Simulation summary

| crystal | method | magnetic moment [μ_B/atom] |
|---|---|---|
| ilmenite-type CoTiO3 | PBEsol+U | 0.6 |